First-principles data

## KYZnCl6 (P-31c)
r2SCAN+rVV10 results
electrons per atom (filled shells, K 3p): 6.0
band centre from the valence band top (filled shells, K 3p): -10.83 eV
electrons per atom (filled shells, Y 4d): 1.6
electrons per atom (filled shells, Zn 3d): 10
band centre from the valence band top (filled shells, Zn 3d): -4.53 eV
electrons per atom (filled shells, Cl 3p): 5.6

## Ag1 Au6 Y1 (C2/m, No. 12)
r2SCAN results
electrons per atom (filled shells, Y 4d): 2.2
band centre from the Fermi level (filled shells, Y 4d): -3.43 eV
electrons per atom (filled shells, Ag 4d): 9.9
band centre from the Fermi level (filled shells, Ag 4d): -4.51 eV
electrons per atom (filled shells, Au 5d): 9.7
band centre from the Fermi level (filled shells, Au 5d): -4.48 eV

## As1 Ge2 Sc6 Te3 (C2/m, No. 12)
r2SCAN results
electrons per atom (filled shells, Sc 3d): 1.8
band centre from the Fermi level (filled shells, Sc 3d): -2.59 eV
electrons per atom (filled shells, Ge 4s): 1.5
band centre from the Fermi level (filled shells, Ge 4s): -8.51 eV
electrons per atom (filled shells, Ge 4p): 3.5
band centre from the Fermi level (filled shells, Ge 4p): -2.03 eV

## anti-ThCr2Si2-type Ce<sub>2</sub>BiO<sub>2</sub>
r2SCAN results
electrons per atom (filled shells, Ce 5d): 1.4
band centre from the Fermi level (filled shells, Ce 5d): -4.27 eV
electrons per atom (filled shells, Ce 4f): 1.2
band centre from the Fermi level (filled shells, Ce 4f): -0.67 eV
electrons per atom (filled shells, Bi 6s): 1.7
band centre from the Fermi level (filled shells, Bi 6s): -10.39 eV

## CaMn<sub>2</sub>Cm<sub>2</sub>Ti<sub>2</sub>O<sub>12</sub> (P1, No. 1)
r2SCAN+U results
electrons per atom (filled shells, Ti 3d): 1.9
band centre from the valence band top (filled shells, Ti 3d): -3.71 eV
electrons per atom (filled shells, O 2p): 4.9
band centre from the valence band top (filled shells, O 2p): -2.80 eV

## Hf1 Ir2 La1 Ti1 (I-4m2, No. 119)
r2SCAN results
electrons per atom (filled shells, La 5d): 2.2
band centre from the Fermi level (filled shells, La 5d): -2.33 eV
electrons per atom (filled shells, La 4f): 0.2
band centre from the Fermi level (filled shells, La 4f): -2.04 eV
electrons per atom (filled shells, Hf 5d): 3.0
band centre from the Fermi level (filled shells, Hf 5d): -2.61 eV

## In5 Mg4 Sc1 (P4/mmm, No. 123)
r2SCAN results
electrons per atom (filled shells, Sc 3d): 1.9
band centre from the Fermi level (filled shells, Sc 3d): -1.61 eV
electrons per atom (filled shells, In 5s): 1.4
band centre from the Fermi level (filled shells, In 5s): -5.59 eV
electrons per atom (filled shells, In 5p): 2.7
band centre from the Fermi level (filled shells, In 5p): -2.97 eV

## C<sub>4</sub>H<sub>14</sub>CaN<sub>2</sub>O<sub>7</sub> (P-1, No. 2)
r2SCAN+rVV10 results
electrons per atom (filled shells, H 1s): 0.5
band centre from the valence band top (filled shells, H 1s): -5.82 eV

## Al1 Co2 U2 (P4/mbm, No. 127)
r2SCAN results
electrons per atom (filled shells, U 6d): 3.1
band centre from the Fermi level (filled shells, U 6d): -2.76 eV
electrons per atom (filled shells, U 5f): 2.9
band centre from the Fermi level (filled shells, U 5f): -1.01 eV
electrons per atom (filled shells, Co 3d): 7.8
band centre from the Fermi level (filled shells, Co 3d): -2.26 eV

## C<sub>6</sub>H<sub>6</sub>BrClKNO<sub>3</sub>S (P2<sub>1</sub>/c, No. 14)
r2SCAN+rVV10 results
electrons per atom (filled shells, N 2p): 3.8
band centre from the valence band top (filled shells, N 2p): -2.62 eV
electrons per atom (filled shells, H 1s): 0.6
band centre from the valence band top (filled shells, H 1s): -6.11 eV
electrons per atom (filled shells, S 3p): 1.5
band centre from the valence band top (filled shells, S 3p): -6.91 eV

## V12AuGe3 (Pmmm)
r2SCAN results
electrons per atom (filled shells, V 3d): 4.0
band centre from the Fermi level (filled shells, V 3d): -1.56 eV
electrons per atom (filled shells, Au 5d): 9.4
band centre from the Fermi level (filled shells, Au 5d): -6.14 eV
electrons per atom (filled shells, Ge 4s): 1.4
band centre from the Fermi level (filled shells, Ge 4s): -9.67 eV

## Ag1 Au1 S4 V2 (P-3m1, No. 164)
r2SCAN results
electrons per atom (filled shells, Ag 4d): 9.8
band centre from the valence band top (filled shells, Ag 4d): -4.75 eV
electrons per atom (filled shells, Au 5d): 9.6
band centre from the valence band top (filled shells, Au 5d): -3.97 eV
electrons per atom (filled shells, V 3d): 3.9
band centre from the valence band top (filled shells, V 3d): -2.36 eV

## F4 Pd1 (Fdd2, No. 43)
r2SCAN results
electrons per atom (filled shells, Pd 4d): 7.6
band centre from the valence band top (filled shells, Pd 4d): -3.75 eV
electrons per atom (filled shells, F 2p): 5.4
band centre from the valence band top (filled shells, F 2p): -3.06 eV

## Mn2 Mo1 N1 Pt1 (P4/mmm, No. 123)
r2SCAN results
electrons per atom (filled shells, N 2p): 4.2
band centre from the Fermi level (filled shells, N 2p): -6.42 eV

## Rb2CaSn2Se4 (C2/m)
r2SCAN+rVV10 results
electrons per atom (filled shells, Rb 4p): 6.0
band centre from the valence band top (filled shells, Rb 4p): -11.94 eV
electrons per atom (filled shells, Sn 5s): 1.6
band centre from the valence band top (filled shells, Sn 5s): -6.53 eV
electrons per atom (filled shells, Sn 5p): 2.1
electrons per atom (filled shells, Se 4p): 4.9

## Ag1 Ti1 Zn1 (P4/nmm, No. 129)
r2SCAN results
electrons per atom (filled shells, Ti 3d): 3.0
band centre from the Fermi level (filled shells, Ti 3d): -1.25 eV
electrons per atom (filled shells, Ag 4d): 9.9
band centre from the Fermi level (filled shells, Ag 4d): -5.02 eV
electrons per atom (filled shells, Zn 3d): 10
band centre from the Fermi level (filled shells, Zn 3d): -7.50 eV